First-principles data

Calculations on orthorhombic intermetallic CaAu<sub>2</sub>In<sub>3</sub> (Pmc2<sub>1</sub>, No. 26) with r2SCAN meta-GGA yield a shear modulus G of 15.5 GPa, a Young's modulus E of 43.3 GPa, a Poisson's ratio σ of 0.39, a theoretical density of 9.35 g cm⁻³ and an inverse volume compressibility of 67.4 GPa.
With r2SCAN meta-GGA, we obtain for orthorhombic magnesium copper silicide (Mg<sub>3</sub>CuSi<sub>2</sub>) (Pnma, No. 62) a principal EFG component V<sub>zz</sub> at the Cu site of 5.20 ×10²¹ V/m², an EFG asymmetry parameter η at the Cu site of 0.06, a Cu quadrupolar coupling magnitude of 27.7 MHz and a highest nuclear quadrupole resonance frequency of copper of 13.9 MHz.
With r²SCAN+rVV10, we obtain for triclinic K<sub>2</sub>ScP<sub>2</sub>S<sub>7</sub> (P-1, No. 2) a principal EFG component V<sub>zz</sub> at the Sc site of -1.76 ×10²¹ V/m², an EFG asymmetry parameter η at the Sc site of 0.74, a Sc quadrupolar coupling magnitude of 9.38 MHz and a highest nuclear quadrupole resonance frequency of scandium of 1.89 MHz.
With r²SCAN+rVV10, we obtain for monoclinic cesium plutonium sulfide (Cs<sub>2</sub>Pu<sub>3</sub>S<sub>6</sub>) (C2/m, No. 12) a computed bandgap of 0.07 eV.
With r2SCAN meta-GGA, we obtain for orthorhombic barium platinum germanide (BaPt<sub>2</sub>Ge<sub>2</sub>) (Cmcm, No. 63) a plasma energy ħω_p of 2.73 eV, a Fermi-surface rms average of v<sub>F</sub> of 4.93 ×10⁵ m/s, a ρ<sub>0λ</sub> product of 34.5 ×10⁻¹⁶ Ω m², a lowest plasma frequency ω<sub>p</sub> of 2.40 eV, a largest intraband plasma frequency of 2.91 eV and a resistivity × MFP along the best axis of 30.2 ×10⁻¹⁶ Ω m².
Calculations on tetragonal Pb<sub>5</sub>S<sub>4</sub>Se (I4/mmm, No. 139) with BEEF-vdW yield a volume per atom of 28.4 Å3/atom.
With r²SCAN+U, we obtain for Cs2PuI6 (Fm-3m) an iodine 5p band centre (filled states only, valence band top at zero) of -1.20 eV.
With r2SCAN meta-GGA, we obtain for rhombohedral intermetallic CaRhPd<sub>2</sub>In<sub>4</sub> (R-3m, No. 166) a principal EFG component V<sub>zz</sub> at the Ca site of 0.65 ×10²¹ V/m², an EFG asymmetry parameter η at the Ca site of 0.00, a Ca quadrupolar coupling magnitude of 0.645 MHz, a highest nuclear quadrupole resonance frequency of calcium of 0.138 MHz, a principal EFG component V<sub>zz</sub> at the Pd site of -0.49 ×10²¹ V/m² and an EFG asymmetry parameter η at the Pd site of 0.00.
Calculations on orthorhombic cesium neodymium mercury selenide (CsNdHgSe<sub>3</sub>) (Cmcm, No. 63) (temp. 300 K) with r²SCAN+rVV10 yield an intragrain lattice thermal conductivity along a for a grain size of 100 nm of 1.1 W m⁻¹ K⁻¹, a grain-interior phonon thermal conductivity parallel to b at 100 nm grain size of 0.34 W m⁻¹ K⁻¹ and a κ<sub>L</sub> along c in a single 100 nm grain of 0.80 W m⁻¹ K⁻¹.
With r²SCAN+U, we obtain for tetragonal strontium lanthanum cobalt oxide (SrLaCoO<sub>4</sub>) (I4mm, No. 107) (temp. 600 K) a lattice heat conductivity of 3.7 W m⁻¹ K⁻¹, a phonon thermal conductivity of the isotopically pure crystal of 3.7 W m⁻¹ K⁻¹, a lattice thermal conductivity including grain-boundary scattering (100 nm grains) of 2.9 W m⁻¹ K⁻¹, a lattice thermal diffusivity α<sub>L</sub> of 1.2 mm²/s, a volumetric heat capacity at constant volume of 3.08 MJ/(m³ K) and a heat-capacity-weighted anharmonic phonon linewidth as a percentage of frequency of 5.2.
Calculations on lead (111) in contact with wurtzite-type zinc oxide (10−10) with r²SCAN+rVV10 (remark: this method failed a lab check: a work of adhesion's change between two substrates) yield a work of separation of 0.800 J m-2, a min(W<sub>sep</sub>, 2γ_metal) of 0.801 J m-2 and an equilibrium wetting angle θ<sub>eq</sub> of 43.9 deg.
With r2SCAN meta-GGA, we obtain for monoclinic gold gallium sulfide (AuGaS<sub>2</sub>) (Cc, No. 9) (temp. 300 K) a lattice heat conductivity of 2.8 W m⁻¹ K⁻¹, a phonon thermal conductivity of the isotopically pure crystal of 2.8 W m⁻¹ K⁻¹, a lattice thermal conductivity including grain-boundary scattering (100 nm grains) of 1.6 W m⁻¹ K⁻¹, a lattice thermal diffusivity α<sub>L</sub> of 1.6 mm²/s, a volumetric heat capacity at constant volume of 1.71 MJ/(m³ K) and a heat-capacity-weighted anharmonic phonon linewidth as a percentage of frequency of 1.7.
Calculations on cubic intermetallic CePt<sub>2</sub> (Fd-3m, No. 227) with r2SCAN meta-GGA yield a plasma energy ħω_p of 2.40 eV, a Fermi-surface rms average of v<sub>F</sub> of 3.29 ×10⁵ m/s, a ρ<sub>0λ</sub> product of 32.7 ×10⁻¹⁶ Ω m² and a degree of transport spin polarisation of -65 %.
With r²SCAN+U, we obtain for monoclinic Cs<sub>2</sub>PuI<sub>2</sub>Cl<sub>4</sub> (C2/m, No. 12) an I quadrupolar coupling magnitude of 309 MHz, a highest nuclear quadrupole resonance frequency of iodine of 92.6 MHz, a principal EFG component V<sub>zz</sub> at the Cl site of 3.89 ×10²¹ V/m², an EFG asymmetry parameter η at the Cl site of 0.10, a Cl quadrupolar coupling magnitude of 7.68 MHz and a highest nuclear quadrupole resonance frequency of chlorine of 3.85 MHz.
Calculations on hexagonal Rb<sub>3</sub>Bi with HSE06 + spin-orbit coupling yield an intrinsic thermopower at room temperature with a scattering rate proportional to the density of states of -15 uV/K, an intrinsic thermopower at 600 K with a scattering rate proportional to the density of states of -20 uV/K and an intrinsic thermopower at 900 K with a scattering rate proportional to the density of states of -21 uV/K.
Calculations on Tb on K's site in CsKZrS3 (C2/c) with r²SCAN+rVV10 with HSE06 band edges (remark: further charges may be stable; 4f levels left out) yield a (+2/+1) charge transition level above the VBM of 1.96 eV and a (+2/+1) charge transition level below the CBM of 1.04 eV.
With r²SCAN+rVV10, we obtain for cubic Mg<sub>6</sub>Sb<sub>3</sub>P (Ia-3, No. 206) a shear modulus G of 23 GPa and a Young's modulus E of 60 GPa.
With HSE06 hybrid DFT, we obtain for Cs2Tl2MgBr6 (C2/m) a computed smallest direct gap of 4.02 eV, a computed band gap with SOC of 3.77 eV and a computed lowest direct bandgap including spin-orbit interaction of 3.79 eV.
With r²SCAN+rVV10 shifted to the HSE06 gap, we obtain for K4Tc2OCl10 (I4/mmm) a refractive index at 589 nm (E ⊥ c) of 1.91 and a refractive index along the c axis at 589 nm of 2.15.
With r²SCAN with HSE06 band edges, we obtain for Zr<sub>Er</sub> in orthorhombic erbium copper sulfide (ErCuS<sub>2</sub>) (Pnma, No. 62) (remark: further charges may be stable) a 300 K emission peak width (FWHM) for capture of a VBM hole by the 0 charge state of 0.29 eV.
Calculations on interstitial Ge in Cs2RbGe2Br7 (C2/m) with r²SCAN+rVV10 with HSE06 band edges (remark: further charges may be stable) yield a ZPL for capture of a valence-band hole (initial charge state +1) of 0.65 eV, a relaxation energy for hole capture in charge state +1 of 1.36 eV, an average phonon energy for hole capture in charge state +1 of 8 meV, a lower bound to the Huang-Rhys S factor for hole capture at a centre in charge state +1 of 181.1 and a classical hole capture barrier (q = +1) of 0.09 eV.
Calculations on Li3Fe4CrO8 (C2/m) with r²SCAN+U yield a local magnetic moment on Cr of -2.44 Bohr magnetons.
Calculations on orthorhombic Cs<sub>2</sub>CuBr<sub>2</sub>Cl<sub>2</sub> (Cmce, No. 64) with r²SCAN+rVV10 yield an electron effective mass m<sub>n</sub>* (density of states) of 6.9 m0, an effective density of states at the conduction band edge at room temperature of 4.5e+20 cm⁻³, a spacing of the two lowest conduction bands in the spin channel of the CBM of 0.00 eV, an energy separation to the opposite-spin conduction band minimum of 3.21 eV, a hole mass of 2.7 m0 and a hole DOS effective mass of 2.3 m0.
Calculations on paraelectric SbSI (Pnma) with HSE06 hybrid DFT yield a computed bandgap of 2.27 eV. In the lab, SbSI (Pnma) shows an optical gap of 1.95 eV (paraelectric, 300 K, optical absorption edge).